Calculated properties

Ta9O21(PO4) [I-4] by DFT-r2SCAN => B/G 2.24, longitudinal sound velocity v_L 6.57 km s⁻¹, shear wave velocity 3.48 km s⁻¹, average acoustic velocity 3.89 km s⁻¹, Θ_D 488 K, theoretical minimum κ_L 1.3 W/(m·K)
F15InZr3 [#167] by DFT-r2SCAN => B/G 1.96, longitudinal sound velocity v_L 5.95 km s⁻¹, shear wave velocity 3.28 km s⁻¹, average acoustic velocity 3.65 km s⁻¹, Θ_D 469 K, theoretical minimum κ_L 1.3 W/(m·K)
AlF5In2 [#107] by r2SCAN+rVV10 => B/G 6.35, longitudinal sound velocity v_L 2.23 km s⁻¹, shear wave velocity 0.81 km s⁻¹, average acoustic velocity 0.92 km s⁻¹, Θ_D 103 K, theoretical minimum κ_L 0.30 W/(m·K)
Al3Au4Ca2In [#115] by DFT-r2SCAN (remark: metallic, and in good metals electrons carry most of the heat) => B/G 3.48, longitudinal sound velocity v_L 3.74 km s⁻¹, shear wave velocity 1.71 km s⁻¹, average acoustic velocity 1.92 km s⁻¹, Θ_D 207 K, theoretical minimum κ_L 0.52 W/(m·K)
C15 Mg2Pr by DFT-r2SCAN (remark: metallic, and in good metals electrons carry most of the heat) => B/G 1.91, longitudinal sound velocity v_L 4.21 km s⁻¹, shear wave velocity 2.34 km s⁻¹, average acoustic velocity 2.60 km s⁻¹, Θ_D 256 K, theoretical minimum κ_L 0.54 W/(m·K)
Ba4O26Ti11 [#1] by DFT-r2SCAN => B/G 2.06, longitudinal sound velocity v_L 6.75 km s⁻¹, shear wave velocity 3.66 km s⁻¹, average acoustic velocity 4.09 km s⁻¹, Θ_D 517 K, theoretical minimum κ_L 1.4 W/(m·K)
HfIr3Ti2 [#123] by DFT-r2SCAN (remark: metallic, and in good metals electrons carry most of the heat) => B/G 2.76, longitudinal sound velocity v_L 4.83 km s⁻¹, shear wave velocity 2.39 km s⁻¹, average acoustic velocity 2.68 km s⁻¹, Θ_D 319 K, theoretical minimum κ_L 0.86 W/(m·K)
BiNbZr [#139] by DFT-r2SCAN (remark: metallic, and in good metals electrons carry most of the heat) => B/G 3.70, longitudinal sound velocity v_L 3.95 km s⁻¹, shear wave velocity 1.76 km s⁻¹, average acoustic velocity 1.99 km s⁻¹, Θ_D 210 K, theoretical minimum κ_L 0.52 W/(m·K)
AuInSb2 [#10] by r2SCAN+rVV10 (remark: metallic, and in good metals electrons carry most of the heat) => B/G 3.13, longitudinal sound velocity v_L 2.73 km s⁻¹, shear wave velocity 1.30 km s⁻¹, average acoustic velocity 1.46 km s⁻¹, Θ_D 146 K, theoretical minimum κ_L 0.34 W/(m·K)
AlNi2SbTi2 [#122] by DFT-r2SCAN => B/G 1.67, longitudinal sound velocity v_L 6.37 km s⁻¹, shear wave velocity 3.68 km s⁻¹, average acoustic velocity 4.08 km s⁻¹, Θ_D 480 K, theoretical minimum κ_L 1.2 W/(m·K)
CoO9Ru2Sr3 [#164] by r2SCAN+U => B/G 2.01, longitudinal sound velocity v_L 6.63 km s⁻¹, shear wave velocity 3.63 km s⁻¹, average acoustic velocity 4.04 km s⁻¹, Θ_D 523 K, theoretical minimum κ_L 1.5 W/(m·K)
CaF5Ti [#15] by r2SCAN+U => B/G 2.51, longitudinal sound velocity v_L 6.39 km s⁻¹, shear wave velocity 3.26 km s⁻¹, average acoustic velocity 3.65 km s⁻¹, Θ_D 441 K, theoretical minimum κ_L 1.2 W/(m·K)
Ge2Ni8Si [#71] by DFT-r2SCAN (remark: metallic, and in good metals electrons carry most of the heat) => B/G 2.61, longitudinal sound velocity v_L 5.94 km s⁻¹, shear wave velocity 2.99 km s⁻¹, average acoustic velocity 3.36 km s⁻¹, Θ_D 445 K, theoretical minimum κ_L 1.3 W/(m·K)
Hf4MnN5 [#87] by DFT-r2SCAN (remark: metallic, and in good metals electrons carry most of the heat) => B/G 1.59, longitudinal sound velocity v_L 6.27 km s⁻¹, shear wave velocity 3.67 km s⁻¹, average acoustic velocity 4.07 km s⁻¹, Θ_D 537 K, theoretical minimum κ_L 1.5 W/(m·K)
YPdZnIn [F-43m] by DFT-r2SCAN (remark: metallic, and in good metals electrons carry most of the heat) => B/G 3.09, longitudinal sound velocity v_L 4.10 km s⁻¹, shear wave velocity 1.95 km s⁻¹, average acoustic velocity 2.19 km s⁻¹, Θ_D 243 K, theoretical minimum κ_L 0.62 W/(m·K)
InPd5Sc4 [#123] by DFT-r2SCAN (remark: metallic, and in good metals electrons carry most of the heat) => B/G 3.20, longitudinal sound velocity v_L 4.75 km s⁻¹, shear wave velocity 2.23 km s⁻¹, average acoustic velocity 2.51 km s⁻¹, Θ_D 286 K, theoretical minimum κ_L 0.75 W/(m·K)
Fe2O12Se4Zn [#7] by r2SCAN+U => B/G 1.99, longitudinal sound velocity v_L 4.56 km s⁻¹, shear wave velocity 2.50 km s⁻¹, average acoustic velocity 2.79 km s⁻¹, Θ_D 344 K, theoretical minimum κ_L 0.91 W/(m·K)
Ti2GaAl2 [P4/m] by DFT-r2SCAN (remark: metallic, and in good metals electrons carry most of the heat) => B/G 1.40, longitudinal sound velocity v_L 7.08 km s⁻¹, shear wave velocity 4.28 km s⁻¹, average acoustic velocity 4.73 km s⁻¹, Θ_D 562 K, theoretical minimum κ_L 1.4 W/(m·K)
Au4BiCa5 [#123] by DFT-r2SCAN (remark: metallic, and in good metals electrons carry most of the heat) => B/G 2.70, longitudinal sound velocity v_L 3.12 km s⁻¹, shear wave velocity 1.55 km s⁻¹, average acoustic velocity 1.74 km s⁻¹, Θ_D 178 K, theoretical minimum κ_L 0.41 W/(m·K)
LiNbO3-type zinc metagermanate by DFT-r2SCAN => B/G 1.96, longitudinal sound velocity v_L 7.63 km s⁻¹, shear wave velocity 4.20 km s⁻¹, average acoustic velocity 4.68 km s⁻¹, Θ_D 659 K, theoretical minimum κ_L 2.0 W/(m·K)
ScCu4In [F-43m] by DFT-r2SCAN (remark: metallic, and in good metals electrons carry most of the heat) => B/G 1.89, longitudinal sound velocity v_L 5.23 km s⁻¹, shear wave velocity 2.92 km s⁻¹, average acoustic velocity 3.25 km s⁻¹, Θ_D 397 K, theoretical minimum κ_L 1.0 W/(m·K)
BiInZr [#139] by r2SCAN+rVV10 (remark: metallic, and in good metals electrons carry most of the heat) => B/G 2.90, longitudinal sound velocity v_L 3.47 km s⁻¹, shear wave velocity 1.69 km s⁻¹, average acoustic velocity 1.89 km s⁻¹, Θ_D 192 K, theoretical minimum κ_L 0.44 W/(m·K)
Tl2Te3 [Cc] by r2SCAN+rVV10 => B/G 2.88, longitudinal sound velocity v_L 2.08 km s⁻¹, shear wave velocity 1.02 km s⁻¹, average acoustic velocity 1.14 km s⁻¹, Θ_D 104 K, theoretical minimum κ_L 0.21 W/(m·K)
LaSb3Y2 [#164] by r2SCAN+rVV10 (remark: metallic, and in good metals electrons carry most of the heat) => B/G 1.67, longitudinal sound velocity v_L 4.32 km s⁻¹, shear wave velocity 2.49 km s⁻¹, average acoustic velocity 2.77 km s⁻¹, Θ_D 262 K, theoretical minimum κ_L 0.52 W/(m·K)
Zr3PN6 [Cmc21] by DFT-r2SCAN (remark: metallic, and in good metals electrons carry most of the heat) => B/G 2.17, longitudinal sound velocity v_L 7.78 km s⁻¹, shear wave velocity 4.16 km s⁻¹, average acoustic velocity 4.64 km s⁻¹, Θ_D 611 K, theoretical minimum κ_L 1.7 W/(m·K)
K2La2O(BO3)2 [P21/c] by DFT-r2SCAN => B/G 2.19, longitudinal sound velocity v_L 5.43 km s⁻¹, shear wave velocity 2.90 km s⁻¹, average acoustic velocity 3.24 km s⁻¹, Θ_D 398 K, theoretical minimum κ_L 1.1 W/(m·K)
Ag3LaS3 [#148] by DFT-r2SCAN => B/G 2.72, longitudinal sound velocity v_L 3.89 km s⁻¹, shear wave velocity 1.93 km s⁻¹, average acoustic velocity 2.17 km s⁻¹, Θ_D 227 K, theoretical minimum κ_L 0.53 W/(m·K)
BiCo2O6 [#162] by r2SCAN+U (remark: metallic, and in good metals electrons carry most of the heat) => B/G 2.23, longitudinal sound velocity v_L 6.33 km s⁻¹, shear wave velocity 3.35 km s⁻¹, average acoustic velocity 3.75 km s⁻¹, Θ_D 514 K, theoretical minimum κ_L 1.5 W/(m·K)
BrCl2Y2 [#12] by r2SCAN+rVV10 => B/G 1.68, longitudinal sound velocity v_L 4.01 km s⁻¹, shear wave velocity 2.31 km s⁻¹, average acoustic velocity 2.57 km s⁻¹, Θ_D 256 K, theoretical minimum κ_L 0.54 W/(m·K)
O41Sr7Te12V4 [#2] by DFT-r2SCAN => B/G 1.71, longitudinal sound velocity v_L 3.82 km s⁻¹, shear wave velocity 2.19 km s⁻¹, average acoustic velocity 2.43 km s⁻¹, Θ_D 288 K, theoretical minimum κ_L 0.72 W/(m·K)
Cu2Se3Ti [#11] by r2SCAN+rVV10 => B/G 1.82, longitudinal sound velocity v_L 3.24 km s⁻¹, shear wave velocity 1.83 km s⁻¹, average acoustic velocity 2.03 km s⁻¹, Θ_D 222 K, theoretical minimum κ_L 0.52 W/(m·K)
CaNi2Sb [R-3m] by DFT-r2SCAN (remark: metallic, and in good metals electrons carry most of the heat) => B/G 2.17, longitudinal sound velocity v_L 4.49 km s⁻¹, shear wave velocity 2.40 km s⁻¹, average acoustic velocity 2.68 km s⁻¹, Θ_D 297 K, theoretical minimum κ_L 0.71 W/(m·K)